CaLa2SbN (P4/mmm) by r²SCAN+rVV10 => ΔEf -1.2 eV per atom
monoclinic ordered TiPtSn0.5Ge0.5 (Pm, monoclinic) by r²SCAN => ΔEf -0.9 eV per atom
rhombohedral Li2CdCoF6 (R3, rhombohedral) by r²SCAN+U => ΔEf -2.7 eV per atom
tetragonal Sc2InSi2 (P4/mbm, tetragonal) by r²SCAN => ΔEf -0.6 eV per atom
MgCdZnS3 (P63mc) by r²SCAN => ΔEf -1.1 eV per atom
orthorhombic BaMgGa3 (Cmcm, orthorhombic) by r²SCAN => ΔEf -0.4 eV per atom
AgC4O2Br2 (P21/c) by r²SCAN+rVV10 => ΔEf -0.2 eV per atom
MoCu5 (Cmmm) by GGA-PBEsol => ΔEf 0.2 eV per atom
NdScO3 (Pnma) by r²SCANh => ΔEf -3.8 eV per atom
Ni3GaTe2, sheet by LDA (remark: doubtful: it includes the strain energy of another functional's geometry) => ΔEf -0.3 eV per atom
tetragonal Zn5OTe4 (I-4, tetragonal) by SevenNet-0 (machine-learned potential) => ΔEf -0.6 eV per atom
triclinic CeHf7O16 (P1, triclinic) by r²SCAN => ΔEf -3.7 eV per atom
α-CuGaO2 by vdW-DF3-opt2 => ΔEf -1.5 eV per atom
monoclinic SrZr4N6 (P2/m, monoclinic) by r²SCANh => ΔEf -1.8 eV per atom
monoclinic LiAlSe2O8 (C2/m, monoclinic) by LDA (remark: doubtful: it includes the strain energy of another functional's geometry) => ΔEf -1.6 eV per atom
hexagonal K3YSi2O7 (P6_3/mmc, hexagonal) by r²SCAN => ΔEf -2.9 eV per atom